Calculated properties

| Crystal | Space group | Functional | Reflectance (450 nm) [%] | Reflectance (550 nm) [%] | Reflectance (633 nm) [%] | Reflectance (650 nm) [%] |
|---|---|---|---|---|---|---|
| Pt3Hf2 | Cmcm | r²SCAN | 39 | 37 | 34 | 34 |
| In3NiBa | I4mm | r²SCAN | 51 | 51 | 54 | 55 |
| RhZr6As2 | P-62m | r²SCAN | 51 | 57 | 55 | 58 |
| AlIrSr | P4/nmm | r²SCAN | 54 | 52 | 57 | 58 |